r2SCAN+rVV10 with HSE06 band edges run on Ba(AsF6)2 [P1], Va_F, at (0.89, 0.35, 0.21) on Wyckoff site 1a, growth optimized to form this defect finished: formation energy at the VBM for charge state +1 = -2.65 eV, formation energy at the VBM for charge state 0 = 1.57 eV, formation energy at the VBM for charge state -1 = 6.60 eV
r2SCAN+rVV10 with HSE06 band edges run on CuP10 [P-1], S_P, Wyckoff position 2i (0.25, 0.91, 0.55), at the chemical potential limit that most favours the defect finished: formation energy at the VBM for charge state +1 = 0.01 eV, formation energy at the VBM for charge state 0 = 1.21 eV, formation energy at the VBM for charge state -1 = 2.60 eV
r2SCAN+rVV10 with HSE06 band edges run on Ba3ThSe5S2 [Imm2], H_i, growth conditions most conducive to defect formation (remark: further charges may be stable) finished: formation energy at the VBM for charge state +1 = 0.45 eV, formation energy at the VBM for charge state -1 = 2.00 eV
r2SCAN+rVV10 with HSE06 band edges run on SbAs3Se6 [P21/m], As_Sb, growth conditions most conducive to defect formation (remark: further charges may be stable) finished: formation energy at the VBM for charge state 0 = 0.03 eV, formation energy at the VBM for charge state -2 = 1.78 eV